Calculated properties

MgFeV(P2O7)2 [P1] by r²SCAN+U → net magnetic moment 0.00 μB per formula unit
Ti3Co2Cu2Sb4 [R3m] by r2SCAN (remark: the magnetic order is undecided) → magnetic moment 0.28 μB/formula unit
YMoSe3 [P3m1] by HSE06 (remark: another spin order may be lower) → total spin moment 1.95 μB per formula unit
PrRh2Pb [Fm-3m] by r2SCAN (remark: 4f moments left out) → total magnetic moment 0.73 μB per formula unit
HeCuF3 [R-3c] by r2SCAN → total magnetic moment 0.00 μB per formula unit
MgZn3Si4P8 [P-4] by r²SCAN+rVV10 → magnetic moment 0.00 μB/formula unit
TlFeNpO6 [P-31c] by r2SCAN → magnetic moment 0.00 μB per formula unit
MnZnAl3Sb3Te2 [R3m] by r²SCAN+rVV10 → net magnetic moment 0.00 μB per formula unit